Calculated properties

| Crystal | Symmetry | Functional | Refractive index at 589 nm (across c) | Refractive index at 589 nm (along c) |
|---|---|---|---|---|
| K2Ca2BiSb | P4mm, no. 99 | r2SCAN shifted to the HSE06 gap + SOC | 3.29 | 3.24 |